formula; space group; method; result
Cu2NiSbS4; I-42m; r2SCAN; product of resistivity and electron mean free path along the least favourable axis 83.2 ×10⁻¹⁶ Ω m²
TaYb₃O₆; C2/m; r2SCAN; "product of resistivity and electron mean free path along the least favourable axis 151 ×10⁻¹⁶ Ω m²; transport spin polarization P_t -100 %"
Pd₃Ca₂Sr₂; C2/m; r2SCAN; product of resistivity and electron mean free path along the least favourable axis 35.8 ×10⁻¹⁶ Ω m²
GaIr₂CaSi; P4/nmm; r2SCAN; product of resistivity and electron mean free path along the least favourable axis 22.5 ×10⁻¹⁶ Ω m²